{"compound": "Bi3O5", "space_group": "C2/m, no. 12", "method": "DFT (r2SCAN)", "remark": "metallic, and in good metals electrons carry most of the heat", "K/μ": 2.22, "longitudinal speed of sound [km/s]": 3.34, "vt [km/s]": 1.77, "Debye velocity [km/s]": 1.98, "θD [K]": 233, "minimum lattice thermal conductivity [W m-1 K-1]": 0.60}